With PBEsol on HSE06 bands + SOC, we obtain for electron transport in 1T-platinum disulfide in P$\bar{3}$m1 (remark: The power factor isn't converged with the carriers' mesh of wavevectors) a conductivity effective mass along a at 300 K of 0.38 m₀ and a m*$_{cond}$ (∥ c, 300 K) of 0.46 m₀.
With r2SCAN+rVV10 shifted to the HSE06 gap, we obtain for RbCaBiCl$_6$ in P$\bar{3}$1c a photon energy hν at the 1 per micron onset of direct absorption of 5.33 eV, a calculated absorption threshold measured from the band-gap energy of 0.08 eV, a photon energy hν at the 10 per micron onset of direct absorption of 5.33 eV, a linear absorption coefficient (direct transitions, 589 nm) of 0.00 per μm and a limiting efficiency of a 0.5-micrometre-thick solar cell based on the direct absorption spectrum of 0.0 %.
With r²SCAN, we obtain for a neutral missing La atom in La$_4$Mg$_7$Ge$_6$ in C2/m (site 4i at 0.23 0 0.11, La-rich) an unrelaxed E$_{form}$ of 2.80 eV and a Δμ$_{tot}$ of -2.1 Bohr magnetons.
With PET-MAD-S 1.6 (machine-learned potential), we obtain for Li5HCl4 in I4/mmm (remark: without LO-TO splitting) a highest phonon wavenumber at q = 0 (without LO–TO splitting) of 892 cm^-1.
With r²SCAN, we obtain for MoNi6Al in P4/mmm a 4d orbital population per Mo atom (occupied states) of 5.3, a normalized first moment of the occupied Mo 4d projected density of states about E$_F$ of -3.89 eV, a 3d orbital population per Ni atom (occupied states) of 8.8, a normalized first moment of the occupied Ni 3d projected density of states about E$_F$ of -2.45 eV, a 3p orbital population per Al atom (occupied states) of 2.5 and a normalized first moment of the occupied Al 3p projected density of states about E$_F$ of -4.50 eV.
Calculations on NaCr$_3$S$_5$ in C2/m with r²SCAN yield a hull distance of 18 meV atom⁻¹, a cohesive energy of the solid of 4.05 eV/atom and a calculated density of 3.37 g/cm³.
With MACE-MPA-0 (machine-learned potential), we obtain for LaSc$_2$NO$_2$ in P$\bar{3}$m1 an E$_f$ of -2.68 eV/atom.
With HSE, we obtain for a (110)-oriented Ta$_5$Rh$_4$Pt surface in P4/mmm (4.0 Å film) (remark: doubtful: it includes the strain energy of another functional's geometry) a surface energy of 2.66 J/m².
With r²SCAN, we obtain for TcFe$_6$Ge in Cmmm a μ$_{0M}$ of 1.89 T and an energy gain of the FM state over the most stable alternative spin configuration of 31.6 meV per magnetic atom.
With r²SCAN, we obtain for ZrIrSi in Pnma a product of resistivity and electron mean free path along the least favourable axis of 26.7 ×10⁻¹⁶ Ω m².
Calculations on Ce$_2$Pd$_9$Sb$_3$ in Cmcm with r²SCAN yield an ω$_p$ of 2.55 eV, a √⟨v_F²⟩ of 3.05 ×10⁵ m/s, a resistivity–mean free path product (ρλ) of 24.7 ×10⁻¹⁶ Ω m², a smallest principal plasma frequency of 2.37 eV, a maximum plasma frequency of 2.77 eV and a ρ × λ (best axis) of 22.5 ×10⁻¹⁶ Ω m².
Calculations on CrRu$_5$B$_{12}$ in P$\bar{6}$m2 (spin-orbit: if heavy) with r2SCAN with the coupling to phonons yield an electronic heat capacity coefficient calculated with r2SCAN, after any correction for spin-orbit interaction of 13.08 mJ/(mol K²).
With r²SCAN, we obtain for La$_2$Pd$_3$PtAl$_4$ in P$\bar{4}$m2 (remark: elastically unstable) a C$_{11}$ of 149 GPa, a C$_{12}$ of 72.1 GPa, a C$_{13}$ of 96.0 GPa, a C$_{33}$ of 138 GPa, a C$_{44}$ of 34.4 GPa and a C$_{66}$ of -3.2 GPa.
With r2SCAN+rVV10, we obtain for GaSbTe$_2$ in R$\bar{3}$m a normalized first moment of the occupied Sb 5p projected density of states about E$_F$ of -4.13 eV, a 5s orbital population per Te atom (occupied states) of 1.8, a normalized first moment of the occupied Te 5s projected density of states about E$_F$ of -11.87 eV, a 5p orbital population per Te atom (occupied states) of 4.2 and a normalized first moment of the occupied Te 5p projected density of states about E$_F$ of -3.53 eV.
Calculations on (PH$_4$)(HI$_2$) in Cm with r2SCAN+rVV10 yield a conduction-band density-of-states effective mass of 1.0 m₀, an effective density of states at the conduction band edge at 300 K of 2.5e+19 cm^-3, a gap to the next-higher conduction band of 0.56 eV, an effective mass of holes of 1.9 m₀, a density-of-states mass m$_d$* for holes of 7.3 m₀ and a N$_v$ at 300 K of 5e+20 cm^-3.
With r2SCAN+rVV10, we obtain for Pnma Cd2GeAs4(100) on Fm-3m Rb2TeCl6(111), fit 2 an ideal work of separation of 0.284 J/m², a shortest interatomic distance across the interface of 2.80 Å and an interface dipole of 0.693 eV.
With rev-vdW-DF2, we obtain for Ni$_2$As in P4/nmm a density of states within about 0.2 eV of the Fermi energy of 0.868 states/eV per atom.
With r²SCAN, we obtain for Li$_3$Ni$_4$Ge$_4$ in I$\bar{4}$3m a CIELAB lightness L* of 77, a CIELAB a* of -8, a b* value of -2 and a metric chroma C*$_{ab}$ of 8.
Calculations on CaScPt2Ga2 in P-3m1 with r²SCAN yield a mean Bader effective charge Q$_B$ of Ca of 1.45 e, a mean Bader effective charge Q$_B$ of Sc of 1.65 e, a mean Bader effective charge Q$_B$ of Pt of -1.66 e and a mean Bader effective charge Q$_B$ of Ga of 0.11 e.
With Boltzmann equation in PET-MAD, on a structure that the potential relaxed and DFT didn't, we obtain for indium(III) bromide in P$\bar{3}$ (temperature: 300) a relative coherence contribution to the lattice thermal conductivity at 300 K (BTE, machine-learned potential) of 42.61 %, a τ$_{4ph}$⁻¹/τ$_{tot}$⁻¹ for heat-carrying phonons at T = 300 K (machine-learned potential, Boltzmann equation) of 8.5 %, a phonon mean free path at 50% cumulative lattice thermal conductivity at 300 K (BTE, machine-learning potential) of 19.2 nm, a lattice thermal conductivity along the a axis at 300 K from the Boltzmann transport equation with a machine learning interatomic potential of 0.62 W/mK, a lattice contribution to the thermal conductivity along b at 300 K (Boltzmann transport, ML interatomic potential) of 0.62 W/mK and a κ$_L$,c(300 K) from MLIP + phonon BTE of 0.74 W/mK.
Calculations on Pt$_2$GeSi in P2$_1$/m with r²SCAN yield an ω$_p$ of 4.56 eV, a √⟨v_F²⟩ of 7.38 ×10⁵ m/s, a resistivity–mean free path product (ρλ) of 18.4 ×10⁻¹⁶ Ω m², a smallest principal plasma frequency of 4.05 eV, a maximum plasma frequency of 4.82 eV and a ρ × λ (best axis) of 16.1 ×10⁻¹⁶ Ω m².
With r2SCAN+D3(BJ), we obtain for SiSSe in Ima2 an atomic volume of 26.4 Å^3/atom.
With SOGGA, we obtain for RuCu$_3$Al$_4$ in P4/mmm a density of states within about 0.2 eV of the Fermi energy of 0.259 states/eV per atom.
Calculations on BaMgRhIn$_2$ in P4/mmm with r²SCAN yield an interband ε$_2$ at 0.5 eV of 9.9, an interband ε$_2$ at 0.75 eV of 10, an interband ε$_2$ at 1 eV of 12, an interband ε$_2$ at 1.25 eV of 16, an interband ε$_2$ at 1.5 eV of 16 and an interband ε$_2$ at 2 eV of 16.
With r²SCAN, we obtain for SrGePN$_3$ in C2 a calculated density of 4.78 g/cm³, a decomposition energy ΔE$_d$ (compound minus competing phases) of 115 meV atom⁻¹ and a cohesive energy of the solid of 4.67 eV/atom.
Calculations on a substitutional Al impurity at the Hf site in HfSnO$_4$ in Cmmm with r2SCAN with HSE06 band edges (remark: further charges may be stable) yield an E$_{ZPL}$ (electron capture, initial charge 0) of 3.05 eV, a reorganisation energy λ for electron capture by a centre of charge 0 of 1.16 eV, an avg. phonon energy (e⁻ capture at q = 0) of 57 meV, a lower-bound Huang-Rhys factor for capture of an electron by the defect with charge 0 of 20.2, a classical energy barrier to non-radiative electron capture by the defect in charge state 0 of 0.77 eV and a PL band maximum ħω_max for radiative capture of a CBM electron in charge state 0 of 1.89 eV.
With r2SCAN+rVV10, we obtain for K$_4$La$_3$BiS$_8$ in R$\bar{3}$m a centre of gravity of the occupied Bi 6s states with respect to the top of the valence band of -9.31 eV, a 6p orbital population per Bi atom (occupied states) of 2.1, a 3p orbital population per S atom (occupied states) of 4.9 and a centre of gravity of the occupied S 3p states with respect to the top of the valence band of -1.15 eV.
With r2SCAN and r2SCAN+rVV10, we obtain for MgPSeS$_2$ in C2/m an electronic contribution to the dielectric constant of 5.13, an ionic permittivity of 2.61, an index of refraction (n) of 2.26, a Δn of 0.401, a normal-incidence reflectivity from ε$_∞$ of 0.150 and an α$_{el}$ of 15.3 Å³ per formula unit.
With r²SCAN, we obtain for Y$_2$Cu$_2$P$_3$ in C2/m an E$_f$ of -1.10 eV/atom.
Calculations on a (110)-oriented Ga$_2$SiTe surface in I$\bar{4}$2d with band alignment in G0W0 (on r2SCAN's bands) yield an ionisation energy of the most stable surface (G₀W₀) of 5.52 eV and a surface electron affinity from one-shot GW of 3.96 eV.
Calculations on Mg$_2$GaVO$_6$ in R3 (at 600 K) with r²SCAN yield a cubic anharmonic force as a percentage of the harmonic force at classical thermal displacements of 22, a percent of heat-carrying phonon scattering due to four-phonon processes of 31 and a percentage of κ$_{lat}$ carried by phonon coherences of 39.
With r²SCAN, we obtain for Ga$_2$GeO$_5$ in Pnnm a total (electronic + ionic) dielectric constant of 8.7.